Calculated properties

Nb3Ir2Pd in P4/mmm, tetragonal; r²SCAN; permittivity at 633 nm (ε1) 1.4; permittivity at 633 nm (ε2) 26
Ti2Mn3Si in P6_3/mmc, hexagonal; r²SCAN; permittivity at 633 nm (ε1) -0.06; permittivity at 633 nm (ε2) 26
Ta2NbIr3 in Imma, orthorhombic; r²SCAN; permittivity at 633 nm (ε1) 5.9; permittivity at 633 nm (ε2) 23
AuSbTe2 in R-3m, rhombohedral; r²SCAN+rVV10; permittivity at 633 nm (ε1) -41; permittivity at 633 nm (ε2) 38